| Crystal | Space group | System | Functional | Result |
|---|---|---|---|---|
| Zr4CN3 | R-3m | under 6 GPa | r²SCAN | min. optical phonon freq. at Γ (imag. as negative) 127.9 cm⁻¹ |
| TaPd2In | P4/mmm | - | PBEsol | min. optical phonon freq. at Γ (imag. as negative) 94.78 cm⁻¹; 300 K lattice-scattering resistivity in the basal plane 19.35 μΩ·cm; c-axis electron-phonon resistivity at 300 K 18.73 μΩ·cm; λ 0.666; electron MFP at 300 K 5.897 nm |
| V2Al | I4/mmm | - | HSE06 | min. optical phonon freq. at Γ (imag. as negative) 284.2 cm⁻¹ |
| TiAu4 | I4/m | biaxial ε∥ = +2.4%, (110) plane | HSE06 | min. optical phonon freq. at Γ (imag. as negative) 66.50 cm⁻¹ |
| ScAlN2 | R-3m | at 7.5 GPa | GAM | min. optical phonon freq. at Γ (imag. as negative) 199.8 cm⁻¹ |
| TaZrN | P4/nmm | - | r²SCAN | min. optical phonon freq. at Γ (imag. as negative) 89.45 cm⁻¹ |
| BeCu4S4Te | R3m | - | r²SCAN | min. optical phonon freq. at Γ (imag. as negative) 40.84 cm⁻¹ |
| Sr2AgMg | Amm2 | - | MACE-MPA-0 (machine-learned potential) | min. optical phonon freq. at Γ (imag. as negative) 65.20 cm⁻¹ |
| ordered In1.5Ga0.5S1.5Se1.5 | R3 | biaxial ε∥ = -3%, (0001) plane | PBEsol | min. optical phonon freq. at Γ (imag. as negative) 44.32 cm⁻¹ |
| LiAg2VS3Se | Cm | - | PET-OMAD-S (machine-learned potential) | min. optical phonon freq. at Γ (imag. as negative) 49.49 cm⁻¹ |
| SrAlO3 | Pm-3m | +3% [110]/[001] shear strain | WC | min. optical phonon freq. at Γ (imag. as negative) 198.7 cm⁻¹ |
| Sr3Zn3BiAs2H3 | R3 | - | HSE06 | min. optical phonon freq. at Γ (imag. as negative) 68.34 cm⁻¹ |
| ZnAl2SnN4 | I-4 | - | PET-OMAD-S+D3(BJ) (machine-learned potential) | min. optical phonon freq. at Γ (imag. as negative) 160.7 cm⁻¹; average lattice thermal conductivity at 300 K 46.59 W/m-K; phonon thermal conductivity κph in the plane normal to c at 300 K 46.51 W/m-K; phonon thermal conductivity along the c-axis at 300 K 46.75 W/m-K; orientation-averaged phonon thermal conductivity at 300 K for isotopically pure material 50.97 W/m-K |
| BaMgC4 | Cmmm | on the lattice of CaMgC4 | r²SCAN | min. optical phonon freq. at Γ (imag. as negative) -494.5 cm⁻¹; average electronic part of the relative permittivity 3.926; long-wavelength index of refraction (isotropic average) 1.981 |
| Ga3PAsSb | C222 | - | PBEsol | min. optical phonon freq. at Γ (imag. as negative) 59.29 cm⁻¹; average lattice thermal conductivity at 300 K 17.41 W/m-K; orientation-averaged phonon thermal conductivity at 300 K for isotopically pure material 17.68 W/m-K |
| Ga3Al4P6As | R3m | - | PET-MAD-S 1.6 (machine-learned potential) | min. optical phonon freq. at Γ (imag. as negative) 41.93 cm⁻¹; average lattice thermal conductivity at 300 K 38.15 W/m-K; phonon thermal conductivity κph in the plane normal to c at 300 K 45.10 W/m-K; phonon thermal conductivity along the c-axis at 300 K 24.25 W/m-K; orientation-averaged phonon thermal conductivity at 300 K for isotopically pure material 38.86 W/m-K |
| ordered In0.75Al0.25P0.25As0.75 | Pmm2 | under 4 GPa | PET-MAD-S 1.6 (machine-learned potential) | min. optical phonon freq. at Γ (imag. as negative) 45.39 cm⁻¹ |
| pyrochlore Lu2Ge2O7 | Fd-3m | - | r²SCAN | min. optical phonon freq. at Γ (imag. as negative) 52.00 cm⁻¹; average electronic part of the relative permittivity 4.098; long-wavelength index of refraction (isotropic average) 2.024; signed birefringence (nε − nω) 0.000 |
| calcium metatantalate (CaTa2O6) | P4/mmm | - | SOGGA | min. optical phonon freq. at Γ (imag. as negative) -30.36 cm⁻¹; average electronic part of the relative permittivity 5.239; long-wavelength index of refraction (isotropic average) 2.289; signed birefringence (nε − nω) -0.004 |
| Ta2Ti3VC3 | P3m1 | - | PET-OMAD-S (machine-learned potential) | min. optical phonon freq. at Γ (imag. as negative) 44.82 cm⁻¹ |
| YSn | Cmcm | - | SevenNet-l3i5 (machine-learned potential) | min. optical phonon freq. at Γ (imag. as negative) 37.69 cm⁻¹ |
| ordered Ba0.75Sr0.25O | Cmmm | - | PBEsol | min. optical phonon freq. at Γ (imag. as negative) 55.64 cm⁻¹ |
| ScNi4Au | F-43m | uniaxial strain ε = +1.2% along [111] | PBEsol | min. optical phonon freq. at Γ (imag. as negative) 114.0 cm⁻¹ |
| BeCu2Br4 | I-42m | - | r²SCAN | min. optical phonon freq. at Γ (imag. as negative) 50.67 cm⁻¹; average electronic part of the relative permittivity 3.968; long-wavelength index of refraction (isotropic average) 1.992; signed birefringence (nε − nω) -0.010 |